Simulation summary

As measured, SiO2 (alpha, P3121) has a formation enthalpy of -910.94 kJ/mol (298 K). PBEsol gives fluorite-type SiO2 (space group Fm-3m) a formation energy of -1.74 eV per atom. r2SCAN+rVV10 gives V2MoO8 (space group P1) a formation energy of -2.33 eV per atom.